At the GGA-PBEsol level, Ba2LuAsO6 (Fm-3m) shows a volume of the unit cell (40 atoms) of 531.3 Å³.
At the PBE+U level, Rb3Fe2ZnF9 (P63/mmc) shows a volume of the unit cell (30 atoms) of 469.8 Å³.
At the r2SCAN meta-GGA level, RbNaMg2P2 (P4mm) shows a volume of the unit cell of 151.2 Å³, a number of formula units Z of 1 and a volume per atom of 25.20 Å³.
According to r2SCAN meta-GGA, InGaN2 (P-4m2) has a volume of the unit cell of 53.68 Å³, a number of formula units Z of 1 and a volume per atom of 13.42 Å³.